Computed values

When manganese gallium oxide (MnGa4O8) in C2/m, No. 12 is calculated with r²SCAN+U, the electrons per atom (filled shells, Mn 3d) is 4.7, the band centre from the valence band top (filled shells, Mn 3d) is -3.78 eV, the electrons per atom (filled shells, Ga 4s) is 0.5, the band centre from the valence band top (filled shells, Ga 4s) is -5.85 eV, the electrons per atom (filled shells, Ga 4p) is 0.7 and the band centre from the valence band top (filled shells, Ga 4p) is -3.66 eV. When La3Sb2P in Fddd is calculated with r²SCAN+rVV10, the electrons per atom (filled shells, La 5d) is 1.9, the electrons per atom (filled shells, La 4f) is 0.2, the band centre from the Fermi level (filled shells, La 4f) is -1.20 eV, the electrons per atom (filled shells, Sb 5s) is 1.5, the band centre from the Fermi level (filled shells, Sb 5s) is -8.35 eV and the electrons per atom (filled shells, Sb 5p) is 3.8. We ran r²SCAN on BaRhIrB2 in I-4m2 and found that its electrons per atom (filled shells, B 2p) is 2.5 and its band centre from the Fermi level (filled shells, B 2p) is -3.89 eV. When MgZn2-type TmTc2 is calculated with r²SCAN, the electrons per atom (filled shells, Tm 5d) is 2.1, the band centre from the Fermi level (filled shells, Tm 5d) is -2.13 eV, the electrons per atom (filled shells, Tc 4d) is 6.1 and the band centre from the Fermi level (filled shells, Tc 4d) is -2.47 eV. We ran r²SCAN on WRu3Ga2 intermetallic in P4/mmm, No. 123 and found that its electrons per atom (filled shells, W 5d) is 4.6, its band centre from the Fermi level (filled shells, W 5d) is -3.82 eV, its electrons per atom (filled shells, Ru 4d) is 7.4, its band centre from the Fermi level (filled shells, Ru 4d) is -2.82 eV, its electrons per atom (filled shells, Ga 4s) is 1.0 and its band centre from the Fermi level (filled shells, Ga 4s) is -7.77 eV. We ran r²SCAN+rVV10 on FeCrSe4 in C2/m and found that its electrons per atom (filled shells, Fe 3d) is 6.4, its band centre from the Fermi level (filled shells, Fe 3d) is -3.49 eV, its electrons per atom (filled shells, Cr 3d) is 4.8, its band centre from the Fermi level (filled shells, Cr 3d) is -2.25 eV, its electrons per atom (filled shells, Se 4p) is 4.4 and its band centre from the Fermi level (filled shells, Se 4p) is -3.15 eV. We ran r²SCAN on sodium actinium indium sulfide (NaAc2InS5) in Cmc2_1, No. 36 and found that its electrons per atom (filled shells, In 5s) is 0.9, its band centre from the valence band top (filled shells, In 5s) is -6.31 eV, its electrons per atom (filled shells, In 5p) is 1.6, its electrons per atom (filled shells, Ac 6d) is 1.7, its electrons per atom (filled shells, Ac 5f) is 0.5 and its band centre from the valence band top (filled shells, Ac 5f) is -2.66 eV. When copper aluminum chromium sulfide (CuAlCr4S8) in F-43m, No. 216 is calculated with r²SCAN, the electrons per atom (filled shells, Cu 3d) is 9.7, the band centre from the valence band top (filled shells, Cu 3d) is -1.51 eV, the electrons per atom (filled shells, Al 3p) is 1.6, the electrons per atom (filled shells, Cr 3d) is 4.7, the band centre from the valence band top (filled shells, Cr 3d) is -2.25 eV and the electrons per atom (filled shells, S 3p) is 4.7. When cesium mercury scandium iodide (CsHgScI6) in C2, No. 5 is calculated with r²SCAN+rVV10, the electrons per atom (filled shells, Cs 5p) is 6.0, the band centre from the valence band top (filled shells, Cs 5p) is -7.42 eV, the electrons per atom (filled shells, Hg 5d) is 10, the band centre from the valence band top (filled shells, Hg 5d) is -6.07 eV, the electrons per atom (filled shells, Sc 3d) is 1.6 and the electrons per atom (filled shells, I 5p) is 5.4. We ran r²SCAN+rVV10 on Hg2Br3F in C2/m, No. 12 and found that its electrons per atom (filled shells, Hg 5d) is 9.9, its band centre from the valence band top (filled shells, Hg 5d) is -5.35 eV, its electrons per atom (filled shells, Br 4p) is 5.5, its band centre from the valence band top (filled shells, Br 4p) is -1.51 eV, its electrons per atom (filled shells, F 2p) is 5.7 and its band centre from the valence band top (filled shells, F 2p) is -2.75 eV. When lanthanum platinum gallium phosphide (La2Pt4GaP3) in P-4m2, No. 115 is calculated with r²SCAN, the electrons per atom (filled shells, Ga 4s) is 1.2, the band centre from the Fermi level (filled shells, Ga 4s) is -6.89 eV, the electrons per atom (filled shells, Ga 4p) is 2.1, the band centre from the Fermi level (filled shells, Ga 4p) is -3.66 eV, the electrons per atom (filled shells, P 3p) is 3.5 and the band centre from the Fermi level (filled shells, P 3p) is -4.74 eV. When thallium gallium molybdenum oxide (TlGaMo2O8) in P-3m1, No. 164 is calculated with r²SCAN, the electrons per atom (filled shells, Tl 6s) is 1.9, the band centre from the valence band top (filled shells, Tl 6s) is -1.62 eV, the electrons per atom (filled shells, Tl 6p) is 0.4, the band centre from the valence band top (filled shells, Tl 6p) is -2.32 eV, the electrons per atom (filled shells, Ga 4s) is 0.4 and the band centre from the valence band top (filled shells, Ga 4s) is -6.34 eV. When LiAc3B2O8 in P-3m1, No. 164 is calculated with r²SCAN, the electrons per atom (filled shells, Ac 6d) is 1.1, the band centre from the valence band top (filled shells, Ac 6d) is -2.47 eV, the electrons per atom (filled shells, Ac 5f) is 0.4, the band centre from the valence band top (filled shells, Ac 5f) is -2.06 eV, the electrons per atom (filled shells, B 2p) is 1.0 and the band centre from the valence band top (filled shells, B 2p) is -4.28 eV. When ordered Mg0.75Zn0.25S in P-43m, No. 215 is calculated with r²SCAN, the electrons per atom (filled shells, Zn 3d) is 10, the band centre from the valence band top (filled shells, Zn 3d) is -5.38 eV, the electrons per atom (filled shells, S 3p) is 5.4 and the band centre from the valence band top (filled shells, S 3p) is -1.52 eV. We ran r²SCAN+U on silver manganese fluoride (Ag2MnF8) in C2/m, No. 12 and found that its electrons per atom (filled shells, Ag 4d) is 9.3, its band centre from the valence band top (filled shells, Ag 4d) is -2.25 eV, its electrons per atom (filled shells, Mn 3d) is 4.6, its band centre from the valence band top (filled shells, Mn 3d) is -4.42 eV, its electrons per atom (filled shells, F 2p) is 5.6 and its band centre from the valence band top (filled shells, F 2p) is -3.16 eV. When Sc2Ir5B2P in P4/mbm, No. 127 is calculated with r²SCAN, the electrons per atom (filled shells, Sc 3d) is 1.8, the band centre from the Fermi level (filled shells, Sc 3d) is -3.53 eV, the electrons per atom (filled shells, Ir 5d) is 7.9, the band centre from the Fermi level (filled shells, Ir 5d) is -3.94 eV, the electrons per atom (filled shells, B 2p) is 2.6 and the band centre from the Fermi level (filled shells, B 2p) is -5.51 eV.